First-principles data

DFT (r2SCAN) gives tetragonal Sr$_{2}$MnRh$_{4}$As$_{3}$ (P$\bar{4}$m2) a stiffness matrix element C$_{11}$ of 163 GPa, a stiffness matrix element C$_{12}$ of 94.2 GPa, a stiffness matrix element C$_{13}$ of 97.7 GPa, a stiffness matrix element C$_{33}$ of 176 GPa, a stiffness matrix element C$_{44}$ of 58.7 GPa and a stiffness matrix element C$_{66}$ of 51.9 GPa.
hybrid DFT (HSE06) gives Al5AsSb4 (Imm2) (at 1 GPa) a computed minimum direct energy gap of 1.550 eV.